Simulation summary

Hole carriers in yttrium chromium nitride (Y2CrN4) (P21/m, no. 11) was studied in HSE06+SOC, where its (S²σ/τ)_max at T = 300 K equals 11 ×10¹⁰ W/(m K² s), its (S²σ/τ)_max at T = 600 K equals 22 ×10¹⁰ W/(m K² s) and its (S²σ/τ)_max at T = 900 K equals 28 ×10¹⁰ W/(m K² s).
Within r²SCAN+SOC, hole carriers in Sr3TeSe2 (Immm, no. 71) is found to have a maximum PF/τ at 300 K with a Seebeck coefficient of at least 100 μV/K in magnitude of 4.0 ×10¹⁰ W/(m K² s).
Holes in Sr2SnF8 (C2/m) was studied in r²SCAN+SOC, where its (S²σ/τ)_max at T = 300 K equals 15 ×10¹⁰ W/(m K² s), its (S²σ/τ)_max at T = 600 K equals 17 ×10¹⁰ W/(m K² s) and its (S²σ/τ)_max at T = 900 K equals 18 ×10¹⁰ W/(m K² s).
Within r²SCAN+SOC, hole carriers in full-Heusler Ba2AuSb (remark: The undoped crystal's own electrons and holes change the coefficient by 10 μV/K or more up to 10¹⁹ per cm³ at 900 K, and the second set's often at heavier doping and lower temperature too. Those values hang on the gap, and on giving electrons and holes the same relaxation time. r2SCAN usually makes a gap too narrow. HSE06 gives these bands a gap of 0.90 eV) is found to have a maximum PF/τ at 300 K with a Seebeck coefficient of at least 100 μV/K in magnitude of 21 ×10¹⁰ W/(m K² s).
Hole carriers in thallium indium sulfide (TlInS2) (R-3m, no. 166) was studied in r²SCAN+SOC (remark: The undoped crystal's own electrons and holes change the coefficient by 10 μV/K or more up to 10¹⁸ per cm³ at 900 K, and the second set's often at heavier doping and lower temperature too. Those values hang on the gap, and on giving electrons and holes the same relaxation time. r2SCAN usually makes a gap too narrow. HSE06 gives these bands a gap of 1.21 eV), where its maximum PF/τ at 900 K with a Seebeck coefficient of at least 100 μV/K in magnitude equals 31 ×10¹⁰ W/(m K² s).
Within HSE06+SOC, hole carriers in luzonite-type InGa3As4 is found to have a (S²σ/τ)_max at T = 300 K of 6.8 ×10¹⁰ W/(m K² s), a (S²σ/τ)_max at T = 600 K of 25 ×10¹⁰ W/(m K² s) and a (S²σ/τ)_max at T = 900 K of 51 ×10¹⁰ W/(m K² s).
Within HSE06+SOC, conduction electrons in pyrite-type GeN2 is found to have a (S²σ/τ)_max at T = 300 K of 24 ×10¹⁰ W/(m K² s), a (S²σ/τ)_max at T = 600 K of 63 ×10¹⁰ W/(m K² s) and a (S²σ/τ)_max at T = 900 K of 110 ×10¹⁰ W/(m K² s).
Within HSE06+SOC, conduction electrons in Y2Hf2O5Se2 (I4/mmm, no. 139) is found to have a (S²σ/τ)_max at T = 300 K of 6.9 ×10¹⁰ W/(m K² s), a (S²σ/τ)_max at T = 600 K of 20 ×10¹⁰ W/(m K² s) and a (S²σ/τ)_max at T = 900 K of 34 ×10¹⁰ W/(m K² s).